Computed values

1. NiZrSnS3 (P2_1/m, No. 11): r²SCAN+rVV10 electron affinity E_EA of the free-standing monolayer 4.19 eV, overall nucleus-to-nucleus thickness of the 2D sheet 4.78 angstrom, layer-to-layer distance in the crystal 6.62 angstrom, shortest interlayer contact 3.38 angstrom